Computed values

crystal & space group & theory & formation energy [eV per atom] \\
\hline
ordered HgGeAs0.5P1.5 & No. 5 & DFT-r2SCAN & 0.0 \\
SnInCo2 & No. 225 & DFT-r2SCAN & 0.2 \\